In5Pb (#65) by r2SCAN => volume 27 Å³ per atom
Ba2AgGe3 (Fmmm) by r2SCAN => wavelength of the dip in R(λ) 440 nm, reflectivity at the dip 38 %
As2S5 (#43) by HSE06 => theoretical bandgap energy 3.0 eV [experimental value: As2S5 (amorphous): optical gap = 2.2 eV (optical absorption edge)]
Hf3Se4 (#2) by PBEsol => density of electronic states g(E) within roughly 0.4 eV on either side of the Fermi level 0.491 states/eV per atom
Ag3FeV2O8 (C2/c) by r2SCAN+U => formation energy from the elements -1.6 eV/atom
HfBe2C2 (#164) by HSE06 => theoretical bandgap energy 0.0 eV
InRhF6 (R-3), at 300 K by r2SCAN => percentage ratio of third-order to harmonic forces under classical thermal sampling 18, 100 × τ_4ph⁻¹/τ_total⁻¹ for heat-carrying modes 10, percentage of κ_lat carried by phonon coherences 4
Y3PdCu2 (#123) by r2SCAN => wavelength of the dip in R(λ) 420 nm, reflectivity at the dip 29 %